Computed values

Within DFT (r2SCAN), IrNi₁₅Co₄ [No. 123] is found to have a Co 3d electron count per atom (filled states) of 7.7, a barycentre of the filled part of the Co 3d band referenced to the Fermi energy of -3.09 eV, a Ni 3d electron count per atom (filled states) of 8.8, a barycentre of the filled part of the Ni 3d band referenced to the Fermi energy of -2.47 eV, an Ir 5d electron count per atom (filled states) of 8.1 and a barycentre of the filled part of the Ir 5d band referenced to the Fermi energy of -3.46 eV.
Within r2SCAN with HSE06 band edges, La substituting for Ca in ZrHfCa₂O₆ [No. 14] (in the growth that favours it most) (remark: further charges may be stable) is found to have a formation energy ΔEf with the Fermi level at the center of the bandgap of -1.64 eV.
MgCd₃S₂Te₂ [No. 25] (+0.8% biaxial strain in the (100) plane) was studied in DFT (r2SCAN), where its hole effective mass mh* harmonically averaged over directions equals 0.346 mₑ, its E_strain equals 0.727 meV atom⁻¹ and its ⟨σ∥⟩ (tension positive) equals 0.598 GPa.
NiAg₂O₂ [No. 12] was studied in DFT (r2SCAN), where its magnetic moment per atom equals 0.15 Bohr magnetons per atom.